r2SCAN meta-GGA gives PdCu4Sn (space group F-43m) a volume of the unit cell of 327.2 Å³ and a number of formula units Z of 4. DFT (PBEsol) gives TaPtSi2 (space group Pmn2_1) a volume of the unit cell of 116.3 Å³, a number of atoms in the cell of 8 and a volume per atom of 14.54 Å³. r2SCAN+D3(BJ) gives RbSi (space group P3m1) a volume of the unit cell (4 atoms) of 144.8 Å³ and a volume per atom of 36.20 Å³. r2SCAN meta-GGA predicts that Ni4Pt3 (space group R3) has a volume of the unit cell (hexagonal axes, Z = 3) of 270.1 Å³. r2SCAN meta-GGA predicts that Sc5AlSe4 (space group I4/m) has a volume of the unit cell (Z = 2) of 417.2 Å³. r2SCAN meta-GGA gives ordered Ge0.125Si0.875 (space group R3) a volume of the unit cell (hexagonal axes, 24 atoms) of 447.4 Å³. r2SCAN+D3 gives NaSbTe2 (space group R-3m) a volume of the unit cell (hexagonal axes) of 369.7 Å³ and a number of formula units Z of 3. PW91 gives β-cristobalite SiO2 (space group Fd-3m) a volume of the unit cell of 423.2 Å³ and a number of atoms in the cell of 24.